[MS-PBEl] NaAlO2 in P63/mmc, #194: unit-cell volume (Z = 2) = 91.10 Å³
[r²SCAN+rVV10] TlInGe4Se6S4 in I-4, #82: unit-cell volume (32 atoms) = 1072 Å³
[LDA] KCu4P3 in R-3m, #166: unit-cell volume (hexagonal axes, 24 atoms) = 393.4 Å³
[HSE06] In2GaAs3 in Cmc21, #36: unit-cell volume = 637.4 Å³, number of atoms in the cell = 24
[r²SCAN] Ir3Ge2 in Pnma, #62: unit-cell volume = 311.4 Å³, number of atoms in the cell = 20
[PBE] YLiGe in P63mc, #186: unit-cell volume (Z = 2) = 121.2 Å³
[rigid-ion Morse (force field)] TiGe3O8 in P2, #3: unit-cell volume (12 atoms) = 115.3 Å³, volume per atom = 9.608 Å³
[r²SCAN+U] BaNdFe2O5 in P4/mmm, #123: unit-cell volume (9 atoms) = 119.8 Å³, volume per atom = 13.31 Å³
[r²SCAN-L] NiIn4 in Pm-3m, #221: unit-cell volume (Z = 1) = 125.0 Å³, volume per atom = 25.00 Å³
[r²SCAN] Zn2FeCr3O8 in R-3m: unit-cell volume (hexagonal axes, Z = 3) = 435.5 Å³, volume per atom = 10.37 Å³
[SevenNet-l3i5 (machine-learned potential)] MnBO3 in R-3c: unit-cell volume (hexagonal axes) = 285.3 Å³, number of atoms in the cell = 30
[r²SCAN] Rh3Si in P4/mmm (remark: doubtful): unit-cell volume (Z = 1) = 53.39 Å³
[PBEsol] MgV2O6 in P-31m, #162: unit-cell volume (9 atoms) = 90.64 Å³
[PET-OMAD-S (machine-learned potential)] SrTiO3 in R3m, #160: unit-cell volume (hexagonal axes, Z = 3) = 177.0 Å³
[HSE06+D3] (NH4)8(TeBr5F)(TeBr6)3 in P4mm, #99: unit-cell volume (Z = 1) = 1178 Å³
[SCAN+rVV10] Te2AsPI2 in Pm: unit-cell volume (Z = 1) = 185.2 Å³, volume per atom = 30.87 Å³
[PET-OMAD-S (machine-learned potential)] BAl6P6Sb in R3m, #160: unit-cell volume (hexagonal axes, Z = 3) = 847.5 Å³
[PET-OMAD-S (machine-learned potential)] Li2MgGeSe3S in P1, #1: unit-cell volume (Z = 1) = 184.7 Å³
[EAM (force field)] FePt3 in I4/mmm: unit-cell volume (Z = 2) = 111.2 Å³
[PET-OMAD-S (machine-learned potential)] HfGe2 in Cmcm: unit-cell volume (Z = 4) = 209.2 Å³
[r²SCAN+rVV10] Cs2CO3 in P21/c, #14: unit-cell volume = 486.5 Å³, number of formula units Z = 4
[SevenNet-l3i5 (machine-learned potential)] TiNbNi2Si4 in P4mm: unit-cell volume = 109.4 Å³, number of formula units Z = 1
[PBEsol] In4SeS3 in Pm, #6: unit-cell volume = 189.8 Å³, number of formula units Z = 1, volume per atom = 23.72 Å³
[BLYP] SiS2 in P6322, #182: unit-cell volume = 369.8 Å³, number of formula units Z = 4
[r²SCAN+rVV10] α-LiAlO2: unit-cell volume (hexagonal axes) = 95.28 Å³, number of atoms in the cell = 12
[LDA] In3PSb2 in P3m1: unit-cell volume (6 atoms) = 184.1 Å³
[r²SCAN] Ba2LaMn2O7 in I4/mmm, #139: unit-cell volume = 322.1 Å³, number of atoms in the cell = 24
[HSE06] Ag2HgZrS2TeSe in P1: unit-cell volume (Z = 1) = 223.0 Å³
[r²SCANh] Sr4MgSiTe2Se in P63/mmc: unit-cell volume (Z = 2) = 586.1 Å³
[MACE-MPA-0 (machine-learned potential)] ScAlN2 in P4/mmm, #123: unit-cell volume = 40.95 Å³, number of formula units Z = 1
[PBE] HfZrCN in P3m1, #156: unit-cell volume = 49.59 Å³, number of formula units Z = 1, volume per atom = 12.40 Å³
[r²SCAN] Cu3HgS3 in Pm: unit-cell volume (14 atoms) = 274.7 Å³, volume per atom = 19.62 Å³